Calculated properties

When TaNbN2 (P-6m2, #187) is calculated with vdW-DF-cx, the conventional cell volume is 42.30 Å³ and the number of atoms in the cell is 4. We ran PET-OMAD-S (machine-learned potential) on tetragonal Cu2CdGeSe4 and found that its conventional cell volume is 361.7 Å³, its number of formula units Z is 2 and its volume per atom is 22.60 Å³. We ran PBEsol on Zn7S2Se3Te2 (R3m, #160) and found that its conventional cell volume (hexagonal axes, Z = 3) is 964.4 Å³ and its volume per atom is 22.96 Å³. We ran r2SCAN+rVV10 on MgP4 (P21/c, #14) and found that its conventional cell volume is 194.6 Å³ and its number of formula units Z is 2. When Ca2V2O7 (P-1, #2) is calculated with r2SCAN+rVV10 (remark: doubtful: the cell isn't fully relaxed), the conventional cell volume (22 atoms) is 285.1 Å³. When MgTe (Cmc21, #36) is calculated with PBEsol, the conventional cell volume (Z = 4) is 267.3 Å³. When BaRh2Al9 (P6/mmm, #191) is calculated with r2SCAN, the conventional cell volume is 229.6 Å³, the number of formula units Z is 1 and the volume per atom is 19.13 Å³. When LaCuTeS (P21/c) is calculated with r2SCANh, the conventional cell volume (Z = 4) is 379.7 Å³. We ran PBEsol on LiLuSTe (P3m1) and found that its conventional cell volume is 99.23 Å³, its number of formula units Z is 1 and its volume per atom is 24.81 Å³. We ran SCAN on LaCrGe3 (P63/mmc, #194) (remark: doubtful) and found that its conventional cell volume is 189.2 Å³, its number of formula units Z is 2 and its volume per atom is 18.92 Å³. We ran PBEsol on CaCuAg (Imma, #74) and found that its conventional cell volume (Z = 4) is 227.7 Å³. When YOBr (P4/nmm, #129) is calculated with PBE0, the conventional cell volume (Z = 2) is 134.3 Å³. When Ga2AlInAs3Sb (Cm, #8) is calculated with r2SCAN, the conventional cell volume (16 atoms) is 409.7 Å³ and the volume per atom is 25.60 Å³. We ran PET-OMat-S (machine-learned potential) on TaSi5C5Sn (P3m1) and found that its conventional cell volume is 154.0 Å³, its number of atoms in the cell is 12 and its volume per atom is 12.83 Å³. When BaZnO2 (P3121, #152) is calculated with rigid-ion Morse (force field), the conventional cell volume (Z = 3) is 204.9 Å³. We ran r2SCAN on WMoO6 (R3, #146) and found that its conventional cell volume (hexagonal axes) is 323.0 Å³, its number of formula units Z is 3 and its volume per atom is 13.46 Å³. We ran PET-OMat-S (machine-learned potential) on Ti2Ru2CN (I-4m2, #119) and found that its conventional cell volume (Z = 2) is 142.4 Å³. We ran r2SCAN+rVV10 on VNi2Se6 (C2/m, #12) and found that its conventional cell volume is 360.1 Å³ and its number of formula units Z is 2. When Sr3Ni6Sb4P2 (Immm) is calculated with r2SCAN, the conventional cell volume is 578.4 Å³, the number of formula units Z is 2 and the volume per atom is 19.28 Å³. When HfNbSe3Te (Pm, #6) is calculated with BEEF-vdW, the conventional cell volume is 315.3 Å³ and the number of atoms in the cell is 12. We ran SevenNet-0+D3(BJ) (machine-learned potential) on YInO3 (Cm, #8) and found that its conventional cell volume is 397.8 Å³, its number of formula units Z is 6 and its volume per atom is 13.26 Å³. We ran rVV10 on SnCd4Se4Te (R3m, #160) (remark: doubtful: two programs disagree under rVV10) and found that its conventional cell volume (hexagonal axes) is 774.0 Å³ and its number of atoms in the cell is 30. We ran r2SCAN+U on Li2Ni3F8 (C2/m) and found that its conventional cell volume is 289.4 Å³ and its number of atoms in the cell is 26. When CdHgSe2 (P-4m2, #115) is calculated with RPBE, the conventional cell volume (4 atoms) is 127.3 Å³ and the volume per atom is 31.82 Å³.